Computed values

PBE+U predicts that cubic Mn4CoFeO8 (#216) has a conventional cell volume of 632.8 Å³ and a number of formula units Z of 4. r2SCANh predicts that trigonal IrNaTe2 (#164) has a unit-cell volume of 99.93 Å³ and a number of atoms in the cell of 4. PET-OMat-S (machine-learned potential) predicts that Ti2SnC (R3m) has a volume of the conventional unit cell (hexagonal axes) of 181.2 Å³ and a number of atoms in the cell of 12. MACE-MPA-0 (machine-learned potential) gives rutile-type iridium(IV) oxide a cell volume V of 66.66 Å³ and a number of formula units Z of 2.